* AlW (Cmmm): PET-OMAD-S (machine-learned potential) unit cell volume (4 atoms) 60.23 Å³, volume per atom 15.06 Å³
* iridium ditelluride (C2/m): PET-OMat-S (machine-learned potential) unit cell volume 445.4 Å³, number of formula units Z 6
* TaAs (I41md): SevenNet-0+D3(BJ) (machine-learned potential) unit cell volume 136.4 Å³, number of atoms in the cell 8, volume per atom 17.05 Å³
* CuAuIn2Te4 (I-4): r2SCAN+rVV10 unit cell volume (16 atoms) 499.7 Å³, volume per atom 31.23 Å³